- ferroelectric orthorhombic zirconium oxide: DFT (PBE) unit cell volume (Z = 4) 139.2 Å³
- AgAlO2 [I-42d]: MACE-MPA-0 (machine-learned potential) unit cell volume 211.1 Å³, number of formula units Z 4
- K2GeCl6 [I4/m]: MS-B86bl unit cell volume 551.3 Å³, number of formula units Z 2
- Li₁₂Au₄SO₁₁ [Amm2, No. 38]: DFT (PBEsol) unit cell volume (56 atoms) 622.0 Å³
- Pb3Mg3(TeO6)(PO4)2 [P321]: r2SCAN+rVV10 unit cell volume 316.0 Å³, number of formula units Z 1
- InAl₃P₂As₂ [P4̄m2, No. 115]: DFT (LDA) unit cell volume 178.1 Å³, number of formula units Z 1
- K₂VF₅ [P4/mmm, No. 123]: r2SCAN+U unit cell volume (Z = 1) 137.5 Å³
- Zr₈C₂SO [C2/m, No. 12]: MS-B86bl unit cell volume (24 atoms) 426.5 Å³
- SbTeCl [P6₃mc, No. 186]: r2SCAN+rVV10 unit cell volume (Z = 2) 187.2 Å³
- AgAuBr2 [C2/m]: HSEsol unit cell volume 219.8 Å³, number of atoms in the cell 8
- Ti4AuAsN2 [P-6m2]: DFT (r2SCAN) unit cell volume 105.1 Å³, number of atoms in the cell 8
- Rb3KNa4S4 [I4mm]: DFT (r2SCAN) unit cell volume 655.9 Å³, number of atoms in the cell 24, volume per atom 27.33 Å³